Calculations on WO3 [P2_1/c] (at T = 600 K) with r²SCAN yield a cubic forces at classical thermal displacements percent of harmonic of 19, a four phonon percent of heat carrying phonons scattering of 13 and a tunnelling percent of conductivity of 18.
With r²SCAN, we obtain for TiPtAl [P-62m] a mean Bader charge (Ti) of 1.52 e, a mean Bader charge (Pt) of -3.29 e and a mean Bader charge (Al) of 1.77 e.